First-principles data

Calculations on YbYCl6 in C2, monoclinic with r2SCAN+rVV10 shifted to the HSE06 gap yield a threshold energy for direct absorption of 1 per micrometer of 3.56 eV, a computed absorption threshold measured from the band-gap energy of 0.02 eV, a threshold energy for direct absorption of 10 per micrometer of 3.82 eV, an α at 589 nm (direct transitions only) of 0.00 per μm and an ideal solar cell efficiency η (thickness L = 0.5 μm, direct absorption) of 1.0 %. Calculations on a (041)-oriented HfTe5 surface in Cmcm, orthorhombic (terminated by Te (out of 3 Te) over Te, Hf, Te, 3 Te, 2 Te (out of 3 Te) and Te) with r2SCAN+rVV10 yield a surface formation energy of 0.3 J m⁻². Calculations on V3SiC in Pnma, orthorhombic with r²SCAN yield a mean atoms-in-molecules (AIM) charge on V of 1.04 e, a mean atoms-in-molecules (AIM) charge on Si of -1.35 e and a mean atoms-in-molecules (AIM) charge on C of -1.77 e. With r²SCAN, we obtain for Ca2Mg3Sn4 in Cmce, orthorhombic a formation energy per atom of -0.4 eV/atom. With r²SCAN, we obtain for ordered Mg0.75Zn0.25O in R-3m, rhombohedral (temp. 300 K) a phonon frequency below which 50% of the heat is carried of 143 cm⁻¹ and a phonon frequency below which 90% of the heat is carried of 390 cm⁻¹. With r2SCAN+rVV10, we obtain for InTiTe2 in P-3m1, trigonal a computed band-gap energy of 0.0 eV. Calculations on a (103)-oriented BaMg5Cu2 surface in Immm, orthorhombic with r²SCAN yield an E_vac − EF of 3.2 eV. With r2SCAN+rVV10, we obtain for BaSrOTe in Cmcm, orthorhombic an electron effective mass of 0.83 m₀. Calculations on a La4Rh3/Si(111) Schottky junction with r²SCAN yield an interfacial energy of -0.21 J m⁻². Calculations on Ba3PAt2 in C2/m, monoclinic with r2SCAN+rVV10 yield a barium 5d density of states at the Fermi energy per eV per barium atom of 0.83, a phosphorus 3p density of states at the Fermi energy per eV per phosphorus atom of 0.056 and an astatine 6p density of states at the Fermi energy per eV per astatine atom of 0.034. With r2SCAN+rVV10, we obtain for ZnIn2Se3S in P1, triclinic a specific isochoric heat capacity cv at T = 298 K of 0.292 kJ/(kg K). Calculations on Na3Mg2UTe6 in C2/m, monoclinic with r2SCAN+rVV10 yield a hole effective mass along b of 0.60 m₀, a hole effective mass at 9 degrees from the crystallographic a direction of 0.87 m₀ and an effective mass of holes at 9° to the ab-plane normal of 2.8 m₀. Calculations on wurtzite GaN in P63mc with GFN1-xTB (tight binding) yield a lowest ω_opt(Γ) (< 0 if imaginary) of 97.18 cm⁻¹. Calculations on AlGaNAs in Pmm2 (Pmm2 order with 22% unlike pairs) with HSE (remark: doubtful: it includes the strain energy of another functional's geometry) yield a total energy minus that of the Pmm2 configuration in which 44% of pairs are unlike of 1.526 meV atom⁻¹. Calculations on C6H4ClOTl in I-4 with r2SCAN+rVV10 yield a bulk/shear modulus ratio of 3.01, a speed of sound (longitudinal) of 2.39 km/s, a vt of 1.15 km/s, a mean sound speed of 1.29 km/s, a T_Debye of 162 K and an amorphous limit of the lattice thermal conductivity of 0.47 W/(m K). With r²SCAN, we obtain for MnPd7Au4 in P-1, triclinic a V/N of 16 Å3/atom.